1. RhPtIn4 [#123], (101) facet, 2 In termination above RhPt: DFT-r2SCAN half the trace of the surface stress tensor (tensile positive) 0.4 N/m